Calculated properties

Compound	Space group	Method	Result
SrCaMg2	P4/mmm	r2SCAN	Bader volume averaged over Sr sites 25.5 Å³; Bader volume averaged over Ca sites 18.7 Å³; Bader volume averaged over Mg sites 46.2 Å³
ZnSc2S4	Pnma	r2SCAN	Bader volume averaged over Zn sites 12.9 Å³; Bader volume averaged over Sc sites 10.2 Å³; Bader volume averaged over S sites 27.9 Å³
LaY3Mg	C2/m	r2SCAN	Bader volume averaged over La sites 35.2 Å³; Bader volume averaged over Y sites 31.8 Å³; Bader volume averaged over Mg sites 31.6 Å³
YSc3Au2	Pmc21	r2SCAN	Bader volume averaged over Y sites 17.2 Å³; Bader volume averaged over Sc sites 13.0 Å³; Bader volume averaged over Au sites 39.6 Å³